* TlSrAsO4 (P212121): r2SCAN total spin moment 0.00 μB/formula unit
* CsNiCl3-type cesium cadmium bromide: r2SCAN+rVV10 total spin moment 0.00 μB/formula unit
* Nb3Fe2Cu (P4/mmm): r2SCAN (remark: another spin order may be lower) total spin moment 2.60 μB/formula unit
* K2SrNpF8 (Pmmm): r2SCAN+U total spin moment 3.0 μB/formula unit